Simulation summary

[r²SCAN] orthorhombic Mg6PdRh5 (Cmmm): energy above hull = 2 meV/atom, cohesive energy = 3.99 eV/atom, states at Fermi level = 0.45 per eV per atom, unenhanced Sommerfeld coefficient = 12.7 mJ/(mol K²), density = 7.14 g/cm³
[r²SCAN] Zr2Fe2Al (Immm): energy above hull = 148 meV/atom, cohesive energy = 5.05 eV/atom, states at Fermi level = 0.63 per eV per atom, unenhanced Sommerfeld coefficient = 7.40 mJ/(mol K²), density = 6.34 g/cm³
[r²SCAN] monoclinic MgRhSr4 (C2/c): energy above hull = 82 meV/atom, cohesive energy = 2.50 eV/atom, states at Fermi level = 0.71 per eV per atom, unenhanced Sommerfeld coefficient = 9.96 mJ/(mol K²), density = 3.49 g/cm³
[r2SCAN+rVV10] rhombohedral Ba8Pd3Pt (R-3m): energy above hull = 3 meV/atom, cohesive energy = 3.59 eV/atom, states at Fermi level = 0.43 per eV per atom, unenhanced Sommerfeld coefficient = 12.2 mJ/(mol K²), density = 5.01 g/cm³, formation energy with spin-orbit coupling = -0.466 eV/atom